According to r2SCAN, HfTi₂B₆ [P6/mmm, #191] (remark: metallic, and in good metals electrons carry most of the heat) has a κ_el at room temperature from the Wiedemann–Franz relation of 110 W m⁻¹ K⁻¹, a B/G of 1.00, a longitudinal elastic wave velocity (v_l) of 9.30 km/s, a shear-wave speed c_s of 6.09 km/s, a mean sound velocity v_m of 6.68 km/s, a Θ_D of 955 K and a minimal lattice thermal conductivity (k_min) of 2.8 W m⁻¹ K⁻¹.
According to r2SCAN+rVV10, BaRu₂Sb₂ [I4/mmm, #139] (remark: metallic, and in good metals electrons carry most of the heat) has an electronic thermal conductivity at room temperature from the Wiedemann–Franz law (r2SCAN) of 22 W m⁻¹ K⁻¹, a B/G of 1.74, a longitudinal elastic wave velocity (v_l) of 3.83 km/s, a shear-wave speed c_s of 2.19 km/s, a mean sound velocity v_m of 2.43 km/s, a Θ_D of 251 K and a minimal lattice thermal conductivity (k_min) of 0.55 W m⁻¹ K⁻¹.